Compound	Space group	System	Method	Remark	Result
Ba2Nb2O7	Cmc21	at 300 K	DFT (r2SCAN)	-	lattice thermal conductivity (kL) 2.5 W/m·K; κ_lat without phonon-isotope scattering 2.5 W/m·K; lattice thermal conductivity κL for 100 nm grains 2.1 W/m·K; lattice thermal diffusivity αL 1.1 mm²/s; CV 2.20 MJ/(m³ K); heat-capacity-weighted anharmonic linewidth-to-frequency ratio in percent 3.5
ordered Ba₀.₅Sr₀.₂₅Ca₀.₂₅S	P2/m	absolute temperature 600 K	r²SCAN+rVV10	-	lattice contribution to the thermal conductivity parallel to a 2.2 W/m·K; lattice thermal conductivity along the b axis 2.5 W/m·K; lattice thermal conductivity along [001] 2.2 W/m·K
MgBeTe₂	I4̄2d	absolute temperature 600 K	r²SCAN+rVV10	-	lattice contribution to the thermal conductivity parallel to a 6.9 W/m·K; lattice thermal conductivity along the b axis 6.9 W/m·K; lattice thermal conductivity along [001] 6.2 W/m·K
Na₂PdF₄	P2₁/c	absolute temperature 300 K	DFT (r2SCAN)	-	lattice thermal conductivity (kL) 2.5 W/m·K; κ_lat without phonon-isotope scattering 2.5 W/m·K; lattice thermal conductivity κL for 100 nm grains 2.0 W/m·K; lattice thermal diffusivity αL 0.93 mm²/s; CV 2.69 MJ/(m³ K); heat-capacity-weighted anharmonic linewidth-to-frequency ratio in percent 5.8
B₈O	Pm	absolute temperature 300 K	DFT (r2SCAN)	-	lattice contribution to the thermal conductivity parallel to a 120 W/m·K; lattice thermal conductivity along the b axis 110 W/m·K; lattice thermal conductivity along [001] 110 W/m·K
KNa₂BO₃	Pmmn	absolute temperature 300 K	DFT (r2SCAN)	-	lattice contribution to the thermal conductivity parallel to a 2.6 W/m·K; lattice thermal conductivity along [001] 2.1 W/m·K
BSeF	R3m	at 300 K	r²SCAN+rVV10	-	lattice thermal conductivity along [001] 3.4 W/m·K
Cs₂LiMnO₄	Cmc2₁	absolute temperature 300 K	r²SCAN+U	-	lattice contribution to the thermal conductivity parallel to a 1.4 W/m·K; lattice thermal conductivity along the b axis 0.71 W/m·K; lattice thermal conductivity along [001] 1.0 W/m·K
SrTb₂S₄	Pnma	absolute temperature 600 K	DFT (r2SCAN)	-	lattice contribution to the thermal conductivity parallel to a 0.67 W/m·K; lattice thermal conductivity along the b axis 1.7 W/m·K; lattice thermal conductivity along [001] 0.96 W/m·K
Li₄Sr₃Ge₂N₆	C2/m	absolute temperature 300 K	DFT (r2SCAN)	-	lattice thermal conductivity (kL) 2.5 W/m·K; κ_lat without phonon-isotope scattering 2.5 W/m·K; lattice thermal conductivity κL for 100 nm grains 2.0 W/m·K; lattice thermal diffusivity αL 1.0 mm²/s; CV 2.48 MJ/(m³ K); heat-capacity-weighted anharmonic linewidth-to-frequency ratio in percent 3.1
SrAu₂O₄	I4₁/a	absolute temperature 300 K	DFT (r2SCAN)	-	lattice contribution to the thermal conductivity parallel to a 14 W/m·K; lattice thermal conductivity along the b axis 14 W/m·K; lattice thermal conductivity along [001] 17 W/m·K
CaGeSeO6	P312	at 300 K	DFT (r2SCAN)	-	lattice thermal conductivity (kL) 14 W/m·K; κ_lat without phonon-isotope scattering 14 W/m·K; lattice thermal conductivity κL for 100 nm grains 8.7 W/m·K; lattice thermal diffusivity αL 5.4 mm²/s; CV 2.50 MJ/(m³ K); heat-capacity-weighted anharmonic linewidth-to-frequency ratio in percent 0.96
La3Al5O12	Ia-3d	at 600 K	DFT (r2SCAN)	-	lattice thermal conductivity (kL) 4.2 W/m·K; κ_lat without phonon-isotope scattering 4.2 W/m·K; lattice thermal conductivity κL for 100 nm grains 2.8 W/m·K; lattice thermal diffusivity αL 1.3 mm²/s; CV 3.17 MJ/(m³ K); heat-capacity-weighted anharmonic linewidth-to-frequency ratio in percent 3.2
MgB₂C₂	Cmce	absolute temperature 600 K	DFT (r2SCAN)	-	lattice contribution to the thermal conductivity parallel to a 24 W/m·K; lattice thermal conductivity along the b axis 26 W/m·K; lattice thermal conductivity along [001] 5.2 W/m·K
Cu2SiSeS2	Imm2	at 600 K	DFT (r2SCAN)	-	lattice contribution to the thermal conductivity parallel to a 2.8 W/m·K; lattice thermal conductivity along the b axis 2.0 W/m·K; lattice thermal conductivity along [001] 1.8 W/m·K
SnIrS	P2₁/c	absolute temperature 300 K	DFT (r2SCAN)	-	lattice contribution to the thermal conductivity parallel to a 9.4 W/m·K; lattice thermal conductivity along the b axis 11 W/m·K; lattice thermal conductivity along [001] 10 W/m·K
Al₇C₃N₃	P6₃mc	absolute temperature 600 K	DFT (r2SCAN)	-	lattice thermal conductivity (kL) 17 W/m·K; κ_lat without phonon-isotope scattering 17 W/m·K; lattice thermal conductivity κL for 100 nm grains 13 W/m·K; lattice thermal diffusivity αL 5.2 mm²/s; CV 3.29 MJ/(m³ K); heat-capacity-weighted anharmonic linewidth-to-frequency ratio in percent 1.5
ordered Mg₀.₅Hg₀.₅SnP₂	I4̄	absolute temperature 300 K	r²SCAN+rVV10	-	lattice thermal conductivity (kL) 4.5 W/m·K; κ_lat without phonon-isotope scattering 4.6 W/m·K; lattice thermal conductivity κL for 100 nm grains 2.1 W/m·K; lattice thermal diffusivity αL 3.0 mm²/s; CV 1.49 MJ/(m³ K); heat-capacity-weighted anharmonic linewidth-to-frequency ratio in percent 0.92
YbPO4	I41/a	at 600 K	DFT (r2SCAN)	-	lattice contribution to the thermal conductivity parallel to a 3.8 W/m·K; lattice thermal conductivity along the b axis 3.8 W/m·K; lattice thermal conductivity along [001] 2.6 W/m·K
SrMg₂V₂O₈	I4₁cd	absolute temperature 600 K	DFT (r2SCAN)	-	lattice thermal conductivity (kL) 1.5 W/m·K; κ_lat without phonon-isotope scattering 1.5 W/m·K; lattice thermal conductivity κL for 100 nm grains 1.4 W/m·K; lattice thermal diffusivity αL 0.47 mm²/s; CV 3.09 MJ/(m³ K); heat-capacity-weighted anharmonic linewidth-to-frequency ratio in percent 5.9
Ca5GeBr12	C2/m	at 300 K	r²SCAN+rVV10	-	lattice thermal conductivity (kL) 1.6 W/m·K; κ_lat without phonon-isotope scattering 1.7 W/m·K; lattice thermal conductivity κL for 100 nm grains 1.3 W/m·K; lattice thermal diffusivity αL 1.3 mm²/s; CV 1.26 MJ/(m³ K); heat-capacity-weighted anharmonic linewidth-to-frequency ratio in percent 3.1
BaLaCuO2(BO3)	P4bm	at 300 K	DFT (r2SCAN)	-	lattice thermal conductivity (kL) 2.5 W/m·K; κ_lat without phonon-isotope scattering 2.5 W/m·K; lattice thermal conductivity κL for 100 nm grains 2.0 W/m·K; lattice thermal diffusivity αL 1.0 mm²/s; CV 2.44 MJ/(m³ K); heat-capacity-weighted anharmonic linewidth-to-frequency ratio in percent 3.8
ZnIn2Te2Se2	P1	at 600 K	r²SCAN+rVV10	-	lattice contribution to the thermal conductivity parallel to a 1.8 W/m·K; lattice thermal conductivity along the b axis 2.0 W/m·K; lattice thermal conductivity along [001] 2.2 W/m·K
12R-Ba₄CeMn₃O₁₂	-	absolute temperature 600 K	r²SCAN+U	-	lattice thermal conductivity (kL) 1.7 W/m·K; κ_lat without phonon-isotope scattering 1.7 W/m·K; lattice thermal conductivity κL for 100 nm grains 1.5 W/m·K; lattice thermal diffusivity αL 0.60 mm²/s; CV 2.77 MJ/(m³ K); heat-capacity-weighted anharmonic linewidth-to-frequency ratio in percent 4.3
ordered TiGe₀.₅Si₀.₅	P2₁/m	absolute temperature 600 K	DFT (r2SCAN)	metallic, and in good metals electrons carry most of the heat; by r2SCAN, their part is 27 W/(m K) at 300 K; the lattice part leaves out scattering by electrons, so may be too high	lattice contribution to the thermal conductivity parallel to a 7.7 W/m·K; lattice thermal conductivity along the b axis 9.9 W/m·K; lattice thermal conductivity along [001] 7.8 W/m·K
Nd₂O₂(O₂)	C2/m	absolute temperature 600 K	DFT (r2SCAN)	-	lattice thermal conductivity (kL) 5.3 W/m·K; κ_lat without phonon-isotope scattering 5.4 W/m·K; lattice thermal conductivity κL for 100 nm grains 4.0 W/m·K; lattice thermal diffusivity αL 2.0 mm²/s; CV 2.68 MJ/(m³ K); heat-capacity-weighted anharmonic linewidth-to-frequency ratio in percent 4.4
Ba₄ZrN₄	P1̄	absolute temperature 300 K	DFT (r2SCAN)	-	lattice contribution to the thermal conductivity parallel to a 1.1 W/m·K; lattice thermal conductivity along the b axis 0.95 W/m·K; lattice thermal conductivity along [001] 1.1 W/m·K
corundum-type Co₄Nb₂O₉	-	absolute temperature 300 K	r²SCAN+U	-	lattice thermal conductivity (kL) 4.5 W/m·K; κ_lat without phonon-isotope scattering 4.5 W/m·K; lattice thermal conductivity κL for 100 nm grains 3.3 W/m·K; lattice thermal diffusivity αL 1.5 mm²/s; CV 2.98 MJ/(m³ K); heat-capacity-weighted anharmonic linewidth-to-frequency ratio in percent 3.3
K₂PtAs₂	Cmcm	absolute temperature 300 K	r²SCAN+rVV10	-	lattice contribution to the thermal conductivity parallel to a 0.58 W/m·K; lattice thermal conductivity along the b axis 0.63 W/m·K; lattice thermal conductivity along [001] 0.79 W/m·K
AgGa₅Se₈	C2	absolute temperature 600 K	DFT (r2SCAN)	-	lattice contribution to the thermal conductivity parallel to a 1.2 W/m·K; lattice thermal conductivity along the b axis 1.4 W/m·K; lattice thermal conductivity along [001] 1.2 W/m·K
Mg₃SeS₂	Cc	absolute temperature 300 K	DFT (r2SCAN)	-	lattice thermal conductivity (kL) 13 W/m·K; κ_lat without phonon-isotope scattering 14 W/m·K; lattice thermal conductivity κL for 100 nm grains 6.9 W/m·K; lattice thermal diffusivity αL 8.7 mm²/s; CV 1.55 MJ/(m³ K); heat-capacity-weighted anharmonic linewidth-to-frequency ratio in percent 0.69
wolframite-type nickel tungstate	-	absolute temperature 600 K	r²SCAN+U	-	lattice thermal conductivity (kL) 4.5 W/m·K; κ_lat without phonon-isotope scattering 4.5 W/m·K; lattice thermal conductivity κL for 100 nm grains 3.5 W/m·K; lattice thermal diffusivity αL 1.3 mm²/s; CV 3.52 MJ/(m³ K); heat-capacity-weighted anharmonic linewidth-to-frequency ratio in percent 3.7